First-principles data

When hexagonal Al4SiC4 in P6_3mc, No. 186 is calculated with DFT (r2SCAN) (remark: signs depend on the cell's orientation), the frequency-doubling coefficient d33 is -10.0 pm/V and the frequency-doubling coefficient d31 is -0.35 pm/V.
When orthorhombic C6H8BKN4 in Cmc2_1, No. 36 is calculated with DFT (r2SCAN) (remark: signs depend on the cell's orientation), the frequency-doubling coefficient d33 is 0.55 pm/V, the frequency-doubling coefficient d32 is -0.12 pm/V and the frequency-doubling coefficient d31 is 0.00 pm/V.
We ran DFT (r2SCAN) on chalcopyrite AgGaSe2 in I-42d, No. 122 (remark: signs depend on the cell's orientation) and found that its frequency-doubling coefficient d14 is 43.8 pm/V.
We ran DFT (r2SCAN) on orthorhombic Ca3P4 in Fdd2, No. 43 (remark: signs depend on the cell's orientation) and found that its frequency-doubling coefficient d32 is -30.5 pm/V, its frequency-doubling coefficient d31 is 15.7 pm/V and its frequency-doubling coefficient d33 is 1.95 pm/V.
We ran DFT (r2SCAN) on Ca2TaN3 in Cmc21 (remark: signs depend on the cell's orientation) and found that its frequency-doubling coefficient d33 is -8.71 pm/V, its frequency-doubling coefficient d32 is 3.27 pm/V and its frequency-doubling coefficient d31 is 1.03 pm/V.
We ran DFT (r2SCAN) on hexagonal AlSe in P-6m2, No. 187 (remark: signs depend on the cell's orientation) and found that its frequency-doubling coefficient d22 is -15.2 pm/V.
When CuGaTeS in Cc is calculated with DFT (r2SCAN) (remark: signs depend on the cell's orientation), the frequency-doubling coefficient d32 is 81.3 pm/V, the frequency-doubling coefficient d31 is -74.5 pm/V, the frequency-doubling coefficient d13 is -39.1 pm/V, the frequency-doubling coefficient d12 is -20.8 pm/V, the frequency-doubling coefficient d11 is -16.3 pm/V and the frequency-doubling coefficient d33 is 5.96 pm/V.
When Ba4Si2Te5Se3 in P1 is calculated with DFT (r2SCAN) (remark: signs depend on the cell's orientation), the frequency-doubling coefficient d22 is 4.69 pm/V, the frequency-doubling coefficient d13 is 4.69 pm/V, the frequency-doubling coefficient d16 is 3.09 pm/V, the frequency-doubling coefficient d23 is 2.80 pm/V, the frequency-doubling coefficient d33 is -2.64 pm/V and the frequency-doubling coefficient d11 is -2.61 pm/V.
When orthorhombic LiCdPO4 in Pna2_1, No. 33 is calculated with DFT (r2SCAN) (remark: signs depend on the cell's orientation), the frequency-doubling coefficient d32 is 0.09 pm/V, the frequency-doubling coefficient d33 is -0.08 pm/V and the frequency-doubling coefficient d31 is 0.01 pm/V.
When orthorhombic KCa4(BO3)3 in Ama2, No. 40 is calculated with DFT (r2SCAN) (remark: signs depend on the cell's orientation), the frequency-doubling coefficient d32 is -0.61 pm/V, the frequency-doubling coefficient d33 is 0.29 pm/V and the frequency-doubling coefficient d31 is 0.27 pm/V.
When monoclinic KBS4O12Cl4 in Cc, No. 9 is calculated with DFT (r2SCAN) (remark: signs depend on the cell's orientation), the frequency-doubling coefficient d11 is 0.29 pm/V, the frequency-doubling coefficient d33 is 0.23 pm/V, the frequency-doubling coefficient d31 is -0.15 pm/V, the frequency-doubling coefficient d32 is 0.14 pm/V, the frequency-doubling coefficient d12 is 0.10 pm/V and the frequency-doubling coefficient d13 is -0.07 pm/V.
We ran DFT (r2SCAN) on Ba(AsF6)2 in P1 (remark: signs depend on the cell's orientation) and found that its frequency-doubling coefficient d13 is 0.01 pm/V, its frequency-doubling coefficient d11 is 0.01 pm/V, its frequency-doubling coefficient d31 is 0.01 pm/V and its frequency-doubling coefficient d12 is 0.00 pm/V.
We ran DFT (r2SCAN) on orthorhombic BaSrSiO4 in P2_12_12_1, No. 19 (remark: signs depend on the cell's orientation) and found that its frequency-doubling coefficient d14 is -0.26 pm/V.
When tetragonal NbOBr3 in P-42_1m, No. 113 is calculated with DFT (r2SCAN) (remark: signs depend on the cell's orientation), the frequency-doubling coefficient d14 is 0.20 pm/V.
When melilite-type Sm2Be2GeO7 is calculated with DFT (r2SCAN) (remark: signs depend on the cell's orientation), the frequency-doubling coefficient d14 is 0.36 pm/V.
We ran DFT (r2SCAN) on rhombohedral BiScIn2O6 in R3, No. 146 (remark: signs depend on the cell's orientation) and found that its frequency-doubling coefficient d31 is 0.90 pm/V, its frequency-doubling coefficient d33 is -0.89 pm/V, its frequency-doubling coefficient d11 is -0.81 pm/V and its frequency-doubling coefficient d22 is -0.36 pm/V.
When orthorhombic LiBeN2H5F4 in Pna2_1, No. 33 is calculated with DFT (r2SCAN) (remark: signs depend on the cell's orientation), the frequency-doubling coefficient d33 is -0.38 pm/V, the frequency-doubling coefficient d32 is -0.33 pm/V and the frequency-doubling coefficient d31 is -0.13 pm/V.
We ran DFT (r2SCAN) on Zr2FePdBi2 in I-42d (remark: signs depend on the cell's orientation) and found that its frequency-doubling coefficient d14 is 115 pm/V.
We ran DFT (r2SCAN) on monoclinic As2O3 in P2_1, No. 4 (remark: signs depend on the cell's orientation) and found that its frequency-doubling coefficient d22 is -0.81 pm/V, its frequency-doubling coefficient d14 is -0.30 pm/V, its frequency-doubling coefficient d23 is 0.13 pm/V and its frequency-doubling coefficient d16 is -0.08 pm/V.
We ran DFT (r2SCAN) on monoclinic C3H5N5O3Zn in Cc, No. 9 (remark: signs depend on the cell's orientation) and found that its frequency-doubling coefficient d12 is -2.33 pm/V, its frequency-doubling coefficient d11 is 1.86 pm/V, its frequency-doubling coefficient d31 is 1.62 pm/V, its frequency-doubling coefficient d32 is -1.52 pm/V, its frequency-doubling coefficient d33 is -0.38 pm/V and its frequency-doubling coefficient d13 is 0.31 pm/V.
When monoclinic AgZnGaS3 in Cm, No. 8 is calculated with DFT (r2SCAN) (remark: signs depend on the cell's orientation), the frequency-doubling coefficient d11 is -24.0 pm/V, the frequency-doubling coefficient d33 is 19.4 pm/V, the frequency-doubling coefficient d13 is 12.7 pm/V, the frequency-doubling coefficient d31 is 8.51 pm/V, the frequency-doubling coefficient d32 is 1.15 pm/V and the frequency-doubling coefficient d12 is -0.79 pm/V.
We ran DFT (r2SCAN) on monoclinic Ag2Al2Se3S in C2, No. 5 (remark: signs depend on the cell's orientation) and found that its frequency-doubling coefficient d23 is 6.99 pm/V, its frequency-doubling coefficient d16 is -6.16 pm/V, its frequency-doubling coefficient d14 is 5.98 pm/V and its frequency-doubling coefficient d22 is -0.62 pm/V.
When monoclinic Pb3Zr2TiO9 in Cm, No. 8 is calculated with DFT (r2SCAN) (remark: signs depend on the cell's orientation), the frequency-doubling coefficient d11 is -7.14 pm/V, the frequency-doubling coefficient d13 is -6.83 pm/V, the frequency-doubling coefficient d32 is 2.74 pm/V, the frequency-doubling coefficient d12 is 2.36 pm/V, the frequency-doubling coefficient d33 is 1.68 pm/V and the frequency-doubling coefficient d31 is -0.01 pm/V.
We ran DFT (r2SCAN) on orthorhombic Mg3WN4 in Pmn2_1, No. 31 (remark: signs depend on the cell's orientation) and found that its frequency-doubling coefficient d31 is 3.49 pm/V, its frequency-doubling coefficient d32 is 3.29 pm/V and its frequency-doubling coefficient d33 is -0.97 pm/V.